Compound & Space group & experiment & Functional & Result \\
\hline
FeSb (iron monoantimonide) & Cmcm & FeSb (hexagonal, P63/mmc): density 8.05 g/cm³ (X-ray diffraction) & r2SCAN & mass density 7.99 g/cm^3; ΔE vs. competing phases 90 meV/atom; cohesive energy per atom 3.52 eV per atom; DOS(E_F) 0.51 per eV per atom \\
TaTiN3 & R3c & - & r2SCAN & mass density 8.17 g/cm^3; cohesive energy per atom 6.74 eV per atom \\